Calculated properties

Compound & Space group & Functional & Result & measured \\
\hline
Sr3Ta2MoO9 & P-3m1 & r²SCAN+U & energy above the convex hull 84 meV/atom; N(EF) 0.12 per eV per atom; γ_bare 4.3 mJ/(mol K²); density ρ 7.24 g/cc; formation energy with SOC -3.117 eV per atom & - \\
Rb2Am3O6 & C2/m & r2SCAN meta-GGA & energy above the convex hull 1 meV/atom; cohesive energy Ec 5.01 eV per atom; N(EF) 0.34 per eV per atom; γ_bare 8.9 mJ/(mol K²); density ρ 7.61 g/cc; formation energy with SOC -2.778 eV per atom & - \\
NbVSi2As2 & P4mm & r2SCAN meta-GGA & energy above the convex hull 18 meV/atom; cohesive energy Ec 4.90 eV per atom; N(EF) 0.19 per eV per atom; γ_bare 2.76 mJ/(mol K²); density ρ 6.36 g/cc & - \\
Ba2MnNbS6 & Fm-3m & r2SCAN meta-GGA & energy above the convex hull 74 meV/atom; cohesive energy Ec 4.71 eV per atom; N(EF) 0.29 per eV per atom; γ_bare 6.9 mJ/(mol K²); density ρ 4.46 g/cc & - \\
rocksalt lutetium monosulfide (LuS) & Fm-3m & r2SCAN meta-GGA & energy above the convex hull 0.0 meV/atom; cohesive energy Ec 5.71 eV per atom; N(EF) 0.41 per eV per atom; γ_bare 1.92 mJ/(mol K²); density ρ 8.92 g/cc & - \\
Hf2AsSe6 & C2/m & r²SCAN+rVV10 & energy above the convex hull 83 meV/atom; cohesive energy Ec 4.62 eV per atom; N(EF) 0.40 per eV per atom; γ_bare 8.37 mJ/(mol K²); density ρ 6.63 g/cc; formation energy with SOC -0.990 eV per atom & - \\
Y5SiS4 & I4/m & r2SCAN meta-GGA & energy above the convex hull 0.0 meV/atom; cohesive energy Ec 5.76 eV per atom; N(EF) 0.34 per eV per atom; γ_bare 8.0 mJ/(mol K²); density ρ 4.53 g/cc & - \\
CaMg3In2 & C2/m & r2SCAN meta-GGA & energy above the convex hull 31 meV/atom; cohesive energy Ec 2.27 eV per atom; N(EF) 0.36 per eV per atom; γ_bare 5.16 mJ/(mol K²); density ρ 3.77 g/cc & - \\
Ca2Mg3Au2 & C2/m & r2SCAN meta-GGA & energy above the convex hull 15 meV/atom; cohesive energy Ec 2.88 eV per atom; N(EF) 0.43 per eV per atom; γ_bare 7.14 mJ/(mol K²); density ρ 5.46 g/cc; formation energy with SOC -0.593 eV per atom & - \\
NbAuGa2 & P4/mmm & r2SCAN meta-GGA & energy above the convex hull 20 meV/atom; cohesive energy Ec 4.18 eV per atom; N(EF) 0.27 per eV per atom; γ_bare 2.52 mJ/(mol K²); density ρ 10.98 g/cc; formation energy with SOC -0.312 eV per atom & - \\
LaCo2GeN & Cmcm & r2SCAN meta-GGA & energy above the convex hull 61 meV/atom; cohesive energy Ec 5.04 eV per atom; N(EF) 0.50 per eV per atom; γ_bare 5.90 mJ/(mol K²); density ρ 7.73 g/cc & - \\
NbNiRuZn & F-43m & r2SCAN meta-GGA & energy above the convex hull 72 meV/atom; cohesive energy Ec 4.95 eV per atom; N(EF) 0.63 per eV per atom; γ_bare 5.96 mJ/(mol K²); density ρ 9.50 g/cc & - \\
CaNiRuO6 & C2 & r²SCAN+U & energy above the convex hull 84 meV/atom; N(EF) 0.11 per eV per atom; γ_bare 2.43 mJ/(mol K²); density ρ 4.58 g/cc & - \\
CoCrN2 & I-42d & r2SCAN meta-GGA & energy above the convex hull 78 meV/atom; cohesive energy Ec 4.81 eV per atom; N(EF) 0.08 per eV per atom; γ_bare 0.76 mJ/(mol K²); density ρ 5.56 g/cc & - \\
LaMgPt2Ga & I-4m2 & r2SCAN meta-GGA & energy above the convex hull 19 meV/atom; cohesive energy Ec 4.99 eV per atom; N(EF) 0.53 per eV per atom; γ_bare 6.25 mJ/(mol K²); density ρ 10.19 g/cc; formation energy with SOC -0.997 eV per atom & - \\
Y2Pd3CuAl4 & P-4m2 & r2SCAN meta-GGA & energy above the convex hull 51 meV/atom; cohesive energy Ec 4.66 eV per atom; N(EF) 0.61 per eV per atom; γ_bare 14.4 mJ/(mol K²); density ρ 6.11 g/cc & - \\
AgGa2Al & P3m1 & r2SCAN meta-GGA & energy above the convex hull 118 meV/atom; cohesive energy Ec 2.94 eV per atom; N(EF) 0.37 per eV per atom; γ_bare 3.52 mJ/(mol K²); density ρ 6.56 g/cc & - \\
BaYPd2 & P4/mmm & r2SCAN meta-GGA & energy above the convex hull 38 meV/atom; cohesive energy Ec 4.31 eV per atom; N(EF) 0.45 per eV per atom; γ_bare 4.28 mJ/(mol K²); density ρ 7.31 g/cc & - \\
SrPdP & P2_13 & r2SCAN meta-GGA & energy above the convex hull 17 meV/atom; cohesive energy Ec 4.19 eV per atom; N(EF) 0.20 per eV per atom; γ_bare 1.38 mJ/(mol K²); density ρ 5.64 g/cc & - \\
SrMg4Si2 & P4_2/mnm & r2SCAN meta-GGA & energy above the convex hull 33 meV/atom; cohesive energy Ec 2.83 eV per atom; N(EF) 0.33 per eV per atom; γ_bare 5.46 mJ/(mol K²); density ρ 2.53 g/cc & - \\
Mg3CuAg4 & I4/mmm & r2SCAN meta-GGA & energy above the convex hull 48 meV/atom; cohesive energy Ec 2.68 eV per atom; N(EF) 0.28 per eV per atom; γ_bare 5.20 mJ/(mol K²); density ρ 6.95 g/cc & - \\
Pd2Au3In & Fddd & r2SCAN meta-GGA & energy above the convex hull 44 meV/atom; cohesive energy Ec 3.75 eV per atom; N(EF) 0.30 per eV per atom; γ_bare 4.32 mJ/(mol K²); density ρ 14.98 g/cc; formation energy with SOC -0.278 eV per atom & - \\
NbNiAu & P-6m2 & r2SCAN meta-GGA & energy above the convex hull 99 meV/atom; cohesive energy Ec 4.96 eV per atom; N(EF) 0.74 per eV per atom; γ_bare 5.25 mJ/(mol K²); density ρ 12.83 g/cc; formation energy with SOC -0.157 eV per atom & - \\
Sr2Mg2Al15 & R-3m & r2SCAN meta-GGA & energy above the convex hull 27 meV/atom; cohesive energy Ec 3.32 eV per atom; N(EF) 0.34 per eV per atom; γ_bare 15.2 mJ/(mol K²); density ρ 2.83 g/cc & - \\
MgTiCo2 & P4/mmm & r2SCAN meta-GGA & energy above the convex hull 35 meV/atom; cohesive energy Ec 4.13 eV per atom; N(EF) 0.26 per eV per atom; γ_bare 2.48 mJ/(mol K²); density ρ 5.82 g/cc & - \\
Mn2SnS4 & Imma & r2SCAN meta-GGA & energy above the convex hull 10 meV/atom; cohesive energy Ec 3.92 eV per atom; N(EF) 0.05 per eV per atom; γ_bare 0.84 mJ/(mol K²); density ρ 4.06 g/cc; formation energy with SOC -0.838 eV per atom & Mn2SnS4 (tetragonal): density = 4.15 g/cm³ (calculated from X-ray cell) \\
BaGaAl3 & I4mm & r2SCAN meta-GGA & energy above the convex hull 0.0 meV/atom; cohesive energy Ec 3.49 eV per atom; N(EF) 0.24 per eV per atom; γ_bare 2.80 mJ/(mol K²); density ρ 4.16 g/cc & - \\
MgTiNiIr & F-43m & r2SCAN meta-GGA & energy above the convex hull 36 meV/atom; cohesive energy Ec 5.12 eV per atom; N(EF) 0.63 per eV per atom; γ_bare 5.92 mJ/(mol K²); density ρ 9.52 g/cc; formation energy with SOC -0.565 eV per atom & - \\
Y2Ni2Ga & C2/c & r2SCAN meta-GGA & energy above the convex hull 0.0 meV/atom; cohesive energy Ec 4.63 eV per atom; N(EF) 0.72 per eV per atom; γ_bare 8.55 mJ/(mol K²); density ρ 6.60 g/cc & - \\
Y2Au8Ga & Immm & r2SCAN meta-GGA & energy above the convex hull 47 meV/atom; cohesive energy Ec 4.05 eV per atom; N(EF) 0.33 per eV per atom; γ_bare 8.7 mJ/(mol K²); density ρ 14.05 g/cc; formation energy with SOC -0.553 eV per atom & - \\
CrFe2Ir3 & Cmmm & r2SCAN meta-GGA & energy above the convex hull 23 meV/atom; cohesive energy Ec 5.89 eV per atom; N(EF) 0.56 per eV per atom; γ_bare 7.92 mJ/(mol K²); density ρ 15.33 g/cc; formation energy with SOC -0.195 eV per atom & - \\
YSc2P3 & Immm & r2SCAN meta-GGA & energy above the convex hull 31 meV/atom; cohesive energy Ec 5.44 eV per atom; N(EF) 0.10 per eV per atom; γ_bare 1.32 mJ/(mol K²); density ρ 3.72 g/cc & - \\